With r²SCAN, we obtain for BaSrSiO4 [P21/m, #11] an elastic stiffness constant C44 of 27.7 GPa, an elastic stiffness constant C55 of 38.4 GPa, an elastic stiffness constant C66 of 10.0 GPa, an elastic stiffness constant C15 of -32.5 GPa, an elastic stiffness constant C25 of -4.9 GPa and an elastic stiffness constant C35 of -5.2 GPa.